Computed values

NaAuCl4 [P21/c] | PET-OMAD-S+D3(BJ) (machine-learned potential) | unit cell volume: 551.7 Å³ | number of formula units Z: 4
Pd4Ag [Immm] | r2SCAN | unit cell volume: 153.5 Å³ | number of atoms in the cell: 10 | volume per atom: 15.35 Å³
MgSe [P63/mmc] | r2SCAN | unit cell volume: 163.3 Å³ | number of atoms in the cell: 8
CdSe [Fm-3m] | PBE | unit cell volume (Z = 4): 188.2 Å³
Li3Ni2RuO6 [C2/m] | HSE06 | unit cell volume: 216.2 Å³ | number of atoms in the cell: 24
Ti3SSe3Te2 [P3m1] | r²SCAN+D3(BJ) | unit cell volume: 208.1 Å³ | number of formula units Z: 1
RuPt2Li [P4/mmm] | LAK | unit cell volume: 58.73 Å³ | number of formula units Z: 1
MgHgGe2P4 [I-4] | r²SCAN+rVV10 | unit cell volume: 351.4 Å³ | number of formula units Z: 2
Ca3Si2C2 [Cmmm] | HSE06 | unit cell volume: 288.8 Å³ | number of atoms in the cell: 14
In2O3 [R3m] | MACE-MPA-0 (machine-learned potential) | unit cell volume (hexagonal axes, 15 atoms): 209.8 Å³
Ti8Al3Ga3 [C2/m] | PBEsol | unit cell volume (28 atoms): 434.6 Å³
Sc2Mg3Ru [P4/mmm] | r2SCAN | unit cell volume (6 atoms): 125.8 Å³
AlSiNTe2 [P3m1] | r²SCAN+rVV10 | unit cell volume (Z = 1): 129.8 Å³ | volume per atom: 25.97 Å³
Ca3N2 [Pn-3m] | r²SCANh | unit cell volume (Z = 2): 186.2 Å³
BaAlAs2O8 [P-3m1] | HISS+SOC | unit cell volume: 175.5 Å³ | number of atoms in the cell: 12
InNbO4 [I41/a] | BEEF-vdW | unit cell volume: 290.2 Å³ | number of atoms in the cell: 24
Cs6Pb2O5 [P-1] | r²SCAN+rVV10 | unit cell volume: 726.7 Å³ | number of atoms in the cell: 26
ZrS3 [P21/m] | r²SCAN+rVV10 | unit cell volume: 167.4 Å³ | number of atoms in the cell: 8 | volume per atom: 20.92 Å³
TiNb2S6 [P-3m1] | r²SCAN+rVV10 | unit cell volume (9 atoms): 174.6 Å³
KPrH2 [P-3m1] | PBEsol | unit cell volume (Z = 1): 69.70 Å³
Ta3C2 [Cmcm] | PBEsol | unit cell volume: 245.2 Å³ | number of atoms in the cell: 20 | volume per atom: 12.26 Å³
RbCsCaH4 [I4mm] | PET-MAD-S 1.6 (machine-learned potential) | unit cell volume (Z = 2): 313.2 Å³
cubic perovskite CaNiH3 | PBEsol | unit cell volume (5 atoms): 42.15 Å³
ErRh2Cd [Fm-3m] | r2SCAN | unit cell volume: 279.8 Å³ | number of atoms in the cell: 16 | volume per atom: 17.49 Å³
Sr2CuI6 [C2/m] | r²SCAN+rVV10 | unit cell volume (Z = 2): 640.6 Å³
melilite-type Sr2CdGe2OS6 | AM05 | unit cell volume: 576.0 Å³ | number of formula units Z: 2 | volume per atom: 24.00 Å³
NbCrFe [Cm] | PBE | unit cell volume (24 atoms): 324.2 Å³ | volume per atom: 13.51 Å³
BaSrZnGe [R3m] | PBEsol | unit cell volume (hexagonal axes, 12 atoms): 409.3 Å³
Pd3Cu2Ga4 [C2/m] | r2SCAN | unit cell volume (Z = 2): 254.9 Å³
MgTe [Fm-3m] | PBEsol | unit cell volume (Z = 4): 206.0 Å³
Mo2Pt [C2/m] | r2SCAN | unit cell volume (12 atoms): 184.2 Å³
NbSiAs [P4/nmm] | r2SCAN | unit cell volume: 97.20 Å³ | number of atoms in the cell: 6